Tb6CrBiTe [P-6] by r2SCAN meta-GGA (remark: 4f moments left out) → net magnetic moment 1.08 μB per formula unit